Formula	Space group	Case	Functional	Remark	Result
chalcopyrite AgAlSe2	I-42d	-	HSE06	-	Hill shear modulus 19.31 GPa; VRH-averaged elastic modulus E 52.05 GPa; C11 76.45 GPa; C12 47.69 GPa; C13 48.82 GPa; C33 68.58 GPa
Cd1 In1 La2	Fm-3m	-	r²SCAN	-	free-carrier plasma frequency 2.56 eV; root-mean-square Fermi velocity 3.85 ×10⁵ m/s; ρ0λ product 33.0 ×10⁻¹⁶ Ω m²; transport spin polarization 21 %
Cs3AcNp2Te6	C2/m	-	r2SCAN+rVV10	-	conduction-band effective mass 0.50 m₀
Au2 Cd1 Zn1	P4/mmm	-	MACE-MPA-0 (machine-learned potential)	-	E_form -0.20 eV per atom
Pt1 Ru1 Y2	P4/mmm	-	r²SCAN	-	yttrium electric field gradient (Vzz) 2.66 ×10²¹ V/m²; η of the EFG at Y 0.00; ruthenium electric field gradient (Vzz) 2.66 ×10²¹ V/m²; η of the EFG at Ru 0.00; magnitude of e²qQ/h at the Ru site 29.6 MHz; highest Ru NQR frequency 8.87 MHz
Na3PtSb2	Immm	-	r2SCAN+rVV10	-	V/N 24.8 A^3/atom
S4 Tm3	C2/m	(201) facet	r2SCAN+rVV10	-	γ_surf 0.79 J/m2
Cd2 Mg2 S1 Se3	P3m1	(11-20) in-plane biaxial strain of +2%	HSE06	-	calculated E_gap 2.08 eV
hexagonal La2O3	P-3m1	interstitial Au, in the growth that favours it most	r2SCAN with HSE06 band edges	further charges may be stable	E_f(q = +2, EF = E_VBM) 0.38 eV; E_f(q = 0, EF = E_VBM) 5.33 eV
Nb14RuIr	Cmmm	-	r²SCAN	-	average volume of niobium atoms by Bader partitioning 16.8 Å3; average volume of ruthenium atoms by Bader partitioning 19.9 Å3; average volume of iridium atoms by Bader partitioning 22.5 Å3
Al1 As2 In4 P3	Imm2	-	LDA	-	conduction-band effective mass 0.05 m₀
Mn2 Na3 S6 Sb1	C2/m	-	r²SCAN	-	distance to the convex hull 39 meV per atom; cohesive energy 3.49 eV per atom; crystal density 3.41 g/cm^3; DFT+SOC formation energy -0.992 eV per atom
AlBN2	Cm	+1.5% biaxial strain in the (001) plane	rev-vdW-DF2	-	lowest zone-centre optic mode frequency (negative when imaginary) 245.2 1/cm; average lattice thermal conductivity at 300 K 172.1 W/(m K); average κL at 300 K (isotopically pure) 177.3 W/(m K)
SnSe2/BiI3 vdW heterojunction	-	-	r2SCAN+rVV10	-	interlayer binding energy per unit area 10.2 meV/Å^2; interlayer separation 3.65 Å; interfacial dipole step ΔV 0.0408 eV
Cd3ZnS4	P-43m	-	LDA	-	birefringence n∥ − n⊥ relative to the optic axis 0.000
anticotunnite Na2S	-	-	r²SCAN	-	Pugh's ratio B/G 2.15; longitudinal wave speed cL 4.96 km/s; speed of sound (transverse waves) 2.66 km/s; average speed of sound 2.97 km/s; Debye temperature TD 319 K; minimum lattice thermal conductivity 0.75 W/(m K)